DFT results

[MACE-MPA-0+D3(BJ) (machine-learned potential)] trigonal ZrSSe [P3m1, #156]: unit cell volume = 70.07 Å³, number of formula units Z = 1